DFT results

At the MACE-MPA-0 (machine-learned potential) level, hexagonal C2Mo4PZn (P-6m2) shows a conventional cell volume (8 atoms) of 100.8 Å³ and a volume per atom of 12.60 Å³. At the DFT-PBEsol level, monoclinic Al2GaInP4 (Cm) shows a unit-cell volume of 688.0 Å³ and a number of formula units Z of 4. At the DFT (r2SCAN) level, Pa2Sn4O9 (P1) shows a cell volume (Z = 1) of 245.4 Å³. At the DFT (r2SCAN) level, hexagonal Ge3Sb3Ti10 (P-62m) shows a unit cell volume (16 atoms) of 278.7 Å³. According to DFT-PBEsol, trigonal CdMg3Se6Zn2 (P3m1) has a cell volume (12 atoms) of 302.8 Å³. According to DFT (LDA), tetragonal AlLaMgPd2 (I-4m2) has a unit-cell volume of 195.0 Å³, a number of atoms in the cell of 10 and a volume per atom of 19.50 Å³. According to SCAN+rVV10, cubic PdPtTi6 (Pm-3) has a unit cell volume of 125.2 Å³, a number of atoms in the cell of 8 and a volume per atom of 15.65 Å³. According to DFT (r2SCAN), tetragonal AuBiO4 (I-4) has a conventional cell volume (12 atoms) of 191.4 Å³. According to optB88-vdW, 2H-SSeW (P6_3mc) has a cell volume of 119.3 Å³ and a number of atoms in the cell of 6. According to r2SCAN+rVV10, orthorhombic Br6SrTh (Pmma) has a unit-cell volume (Z = 2) of 476.5 Å³. At the DFT-PBE level, orthorhombic As3PV6 (Cmc2_1) shows a cell volume of 576.0 Å³, a number of formula units Z of 4 and a volume per atom of 14.40 Å³. According to hybrid DFT (HSE06), rhombohedral FeGe2MgO6 (R3) has a unit cell volume (hexagonal axes, Z = 3) of 296.7 Å³ and a volume per atom of 9.890 Å³. According to r2SCAN+D4, NbSF3 (Imm2) has a conventional cell volume (20 atoms) of 406.4 Å³. At the DFT-PBEsol level, TiGa2 (P6/mmm) shows a unit-cell volume of 45.80 Å³ and a number of atoms in the cell of 3. At the PBE0 level, RbSb (P212121) shows a cell volume of 698.9 Å³ and a number of formula units Z of 8. At the DFT-PBEsol level, zinc-blende BrCu shows a volume of the unit cell of 174.7 Å³ and a number of atoms in the cell of 8.